Simulation summary

r²SCAN+rVV10 predicts that akimotoite (MgSiO3) in R-3 has a unit cell volume (hexagonal axes) of 260.8 Å³, a number of atoms in the cell of 30 and a volume per atom of 8.694 Å³.

PBEsol predicts that GeS<sub>4</sub>Si in I-4 has a unit cell volume (12 atoms) of 270.1 Å³ and a volume per atom of 22.51 Å³.

r2SCAN gives Cu<sub>2</sub>Si<sub>2</sub>Sr in I4/mmm a unit cell volume (Z = 2) of 172.5 Å³.

r2SCAN gives TbMn4Si2 in Cmmm a unit cell volume (14 atoms) of 218.4 Å³ and a volume per atom of 15.60 Å³.

r²SCAN+rVV10 gives BrHMn<sub>2</sub>Te in C2 a unit cell volume (Z = 2) of 231.5 Å³.

PBE gives Cd<sub>2</sub>SeTe in R3m a unit cell volume (hexagonal axes, 12 atoms) of 395.0 Å³.

r²SCAN+SOC predicts that Al<sub>4</sub>InP<sub>5</sub> in Cm has a unit cell volume of 429.3 Å³, a number of atoms in the cell of 20 and a volume per atom of 21.47 Å³.

r2SCAN predicts that N<sub>3</sub>Sc<sub>2</sub>V in P-3m1 has a unit cell volume (6 atoms) of 62.58 Å³ and a volume per atom of 10.43 Å³.

MACE-MPA-0 (machine-learned potential) gives Al<sub>3</sub>Ga<sub>2</sub>N<sub>6</sub>Y in P3m1 a unit cell volume of 118.1 Å³ and a number of formula units Z of 1.

PBEsol gives Li2YScTe4 in P-1 a unit cell volume of 416.0 Å³ and a number of formula units Z of 2.

PBEsol predicts that CoNiSi2 in P21/m has a unit cell volume (8 atoms) of 88.67 Å³ and a volume per atom of 11.08 Å³.

PBEsol predicts that K<sub>2</sub>LaO<sub>4</sub>Y in P2/m has a unit cell volume of 135.8 Å³, a number of atoms in the cell of 8 and a volume per atom of 16.97 Å³.

r²SCAN+D3(BJ)-ATM gives titanium(IV) selenide in I4<sub>1</sub>/amd a unit cell volume (12 atoms) of 267.9 Å³.

HSE06 gives Bi<sub>2</sub>NbTi<sub>3</sub>V<sub>2</sub> in I4mm a unit cell volume (16 atoms) of 282.5 Å³.

r²SCAN+rVV10 predicts that Br<sub>6</sub>HgIn<sub>2</sub>Np in R3 has a unit cell volume (hexagonal axes, 30 atoms) of 1166 Å³.

r²SCAN+rVV10 predicts that Cs<sub>3</sub>LaPm<sub>2</sub>Te<sub>6</sub> in C2/m has a unit cell volume of 992.2 Å³ and a number of atoms in the cell of 24.

r²SCAN0 gives cubic caesium calcium chloride a unit cell volume (Z = 1) of 158.1 Å³ and a volume per atom of 31.62 Å³.

r2SCAN predicts that FeO<sub>7</sub>Sr<sub>3</sub>Ti in I4mm has a unit cell volume of 302.4 Å³ and a number of atoms in the cell of 24.

EAM (force field) predicts that Mo<sub>3</sub>Ta<sub>3</sub>W<sub>2</sub> in Immm has a unit cell volume (Z = 2) of 264.1 Å³.

r2SCAN gives PdSiY in Imm2 a unit cell volume (Z = 12) of 675.4 Å³ and a volume per atom of 18.76 Å³.

r2SCAN gives SnTa<sub>3</sub> in Cmmm a unit cell volume (Z = 2) of 148.2 Å³ and a volume per atom of 18.53 Å³.

PBEsol predicts that FNdTe in P4/nmm has a unit cell volume (Z = 2) of 128.7 Å³.

vdW-DF-cx gives HfSi<sub>4</sub>Ti<sub>3</sub> in Pm a unit cell volume of 122.8 Å³ and a number of atoms in the cell of 8.

PET-OMat-S (machine-learned potential) predicts that Fe<sub>6</sub>NSc<sub>2</sub> in P4/mmm has a unit cell volume of 109.7 Å³, a number of formula units Z of 1 and a volume per atom of 12.19 Å³.